We ran HSE06 on the Ca-Ga-Pb compound Ca5Ga4Pb (space group P4/mmm) and found that its unit-cell volume is 259.4 Å³ and its number of atoms in the cell is 10.